First-principles data

When rhombohedral DyNaS₂ in R3̄m is calculated with r²SCAN, the mean atoms-in-molecules (AIM) charge on Na is 0.87 e, the mean atoms-in-molecules (AIM) charge on Dy is 1.96 e and the mean atoms-in-molecules (AIM) charge on S is -1.42 e.

When rhombohedral Fe₈Nb₃Mg in R3m is calculated with r²SCAN, the mean atoms-in-molecules (AIM) charge on Mg is 1.57 e, the mean atoms-in-molecules (AIM) charge on Nb is 0.81 e and the mean atoms-in-molecules (AIM) charge on Fe is -0.50 e.

We ran r²SCAN on tetragonal Pd₃NiTi₈ in P4/mmm and found that its mean atoms-in-molecules (AIM) charge on Ni is -1.45 e and its mean atoms-in-molecules (AIM) charge on Pd is -1.46 e.

When tetragonal CoCu₂Cl₄ in I4̄2m is calculated with r2SCAN+U, the mean atoms-in-molecules (AIM) charge on Cu is 0.67 e, the mean atoms-in-molecules (AIM) charge on Co is 1.19 e and the mean atoms-in-molecules (AIM) charge on Cl is -0.63 e.